Computed values

Hf2B3 (hafnium boride) in #63
functional: DFT (PBEsol)
cell volume (Z = 4): 217.7 Å³